DFT results

crystal & space group & theory & cell volume V (4 atoms) [Å³] \\
\hline
Hf2CrCd & P4/mmm & MACE-MPA-0 (machine-learned potential) & 76.62 \\